crystal & space group & case & measured & theory & calculated direct gap E$_g$,dir [eV] \\
\hline
KZnSb & P$\bar{6}$m2, #187 & - & - & HSE06@PBE & 1.363 \\
zinc-blende InP & F$\bar{4}$3m, #216 & pressurized to 2 GPa & InP (zincblende, F-43m) at ambient pressure: band gap = 1.34 eV (300 K) & SCAN & 1.149 \\
ordered In$_{0.25}$Al$_{0.75}$P & P$\bar{4}$3m, #215 & constrained to the InAl$_3$As$_4$ lattice & - & GGA-PBE & 1.460 \\
Al6P2As3Sb & Cm & +1.6% uniaxial strain along [001] & - & HSE & 2.091 \\
KF & Fm-3m & at 15 GPa & KF (NaCl structure, Fm-3m) at ambient pressure: band gap = 11.0 eV (approximate value) & GGA-PBEsol & 7.634 \\
trigonal Li$_2$ZrF$_6$ & - & (0001) biaxial strain, ε = +0.5% & - & GGA-PBEsol & 6.929 \\
marcasite-type FeSe$_2$ & - & (100) biaxial strain, ε = +2.4% & - & GW (G₀W₀@PBE) & 0.666 \\
ordered Sc$_{0.5}$In$_{0.5}$N & P4/mmm, #123 & uniaxially strained by +1.5% along [001] & - & HSE & 2.070 \\